Simulation summary

We ran r2SCAN with HSE06 band edges on a lithium-on-cadmium substitution in CdZnS2 [Pna21] (growth conditions most conducive to defect formation) and found that its defect formation energy at the valence band maximum (q = +1) is 0.94 eV, its defect formation energy at the valence band maximum (q = 0) is 1.18 eV and its defect formation energy at the valence band maximum (q = -1) is 1.47 eV.
We ran r2SCAN+rVV10 on Im-3m Nb(100) on I41md NbP(001) and found that its shortest nearest-neighbour distance across the interface is 2.67 Å.
When Ca2Pt4GaSn3 [P-4m2] is calculated with DFT (r2SCAN), the Bader volume averaged over Ca sites is 14.6 Å3, the Bader volume averaged over Pt sites is 26.8 Å3, the Bader volume averaged over Ga sites is 16.0 Å3 and the Bader volume averaged over Sn sites is 20.6 Å3.
When Zn2CuAl [Cmmm] is calculated with PET-OMat-S (machine-learned potential), the G_H is 21.20 GPa, the aggregate Young's modulus Y (VRH) is 58.74 GPa, the Hill-averaged Poisson ratio is 0.385, the isotropic aggregate V_P is 4.213 km s⁻¹, the aggregate shear-wave velocity V_S is 1.821 km s⁻¹ and the Debye temperature from elastic constants is 251.9 K.
We ran r2SCAN shifted to the HSE06 gap on EuLuF5 [C2/c] and found that its refractive index along the a axis at 589 nm is 1.61, its index of refraction at 589 nm for light polarized perpendicular to the ab-plane is 1.62 and its real part of the refractive index for E ∥ b at 589 nm is 1.62.
When CoNi5 [P-6m2] is calculated with DFT (r2SCAN), the V_zz(Co) is 2.73 ×10²¹ V/m², the asymmetry parameter η of the Co EFG tensor is 0.00, the size of the Co NMR quadrupolar coupling C_Q is 27.7 MHz and the frequency of the uppermost Co NQR line is 5.94 MHz.
When CdGaPTe [R3m] is calculated with DFT (r2SCAN), the density ρ is 5.283 g/cm³, the mean nearest-neighbour distance is 2.530 Å, the lattice parameter a is 4.134 Å, the c lattice constant is 21.70 Å and the average of the 4 shortest interatomic distances from the P site is 2.485 Å.
When Co4Si5 [P21/m] is calculated with DFT (r2SCAN) (remark: metallic, and in good metals electrons carry most of the heat), the bulk modulus divided by modulus of rigidity is 1.63, the speed of longitudinal sound waves is 7.79 km s⁻¹, the transverse sound velocity is 4.52 km s⁻¹, the Debye sound velocity v_D is 5.02 km s⁻¹, the Debye temperature T_D is 655 K and the minimal lattice thermal conductivity (k_min) is 1.8 W/m-K.
When BaAl2AgSi [I4mm] is calculated with DFT (PBEsol), the wavenumber of the lowest-lying optical phonon at the Brillouin zone centre (negative if imaginary) is 103.2 cm^-1, the ρ_ph(300 K) in the ab plane is 17.53 μΩ-cm, the c-axis resistivity due to electron-phonon scattering at 300 K is 121.4 μΩ-cm, the electron-phonon mass enhancement parameter λ is 0.270 and the electron MFP at 300 K is 11.49 nm.
When ScPdCuAu [I-4m2] is calculated with DFT (r2SCAN), the average volume per atom is 15.7 Å^3/atom.
When RbCuSb2Cl8 [P-1] is calculated with r2SCAN+rVV10, the calculated VBM–CBM gap is 2.09 eV.
We ran an estimate of Ce³⁺'s light (r2SCAN+U ΔSCF and a learned potential's force constants) on aragonite (calcium carbonate) and found that its predicted Stokes shift ΔS of the Ce³⁺ activator is 0.28 eV and its predicted full width at half maximum of each of the two Ce³⁺ emission sub-bands at 300 K is 216 meV.